{"compound": "Rb3Tl2PaS6", "space_group": "C2/m", "method": "r²SCAN+rVV10", "volume of the unit cell (Z = 2) [Å³]": 680.9, "volume per atom [Å³]": 28.37}
{"compound": "tetragonal Ba2S3", "space_group": "No. 109", "method": "PBE", "volume of the unit cell (20 atoms) [Å³]": 600.0}
{"compound": "rhombohedral Pb2ZrSnO6", "space_group": "No. 146", "method": "MACE-MPA-0 (machine-learned potential)", "volume of the unit cell (hexagonal axes, 30 atoms) [Å³]": 436.5, "volume per atom [Å³]": 14.55}
{"compound": "MnP-type IrSi", "space_group": "Pnma", "method": "PBEsol", "volume of the unit cell [Å³]": 112.7, "number of formula units Z": 4}
{"compound": "tetragonal CsKV2S4", "space_group": "No. 82", "method": "PBE", "volume of the unit cell [Å³]": 459.7, "number of formula units Z": 2}
{"compound": "Mg2NiAl3", "space_group": "P63/mmc", "method": "PBEsol", "volume of the unit cell (12 atoms) [Å³]": 193.8, "volume per atom [Å³]": 16.15}
{"compound": "cubic La2MgIn", "space_group": "No. 225", "method": "r²SCAN", "volume of the unit cell (16 atoms) [Å³]": 497.8}
{"compound": "Sr3Ca3HfO8", "space_group": "C2/m", "method": "PBEsol", "volume of the unit cell [Å³]": 471.1, "number of atoms in the cell": 30}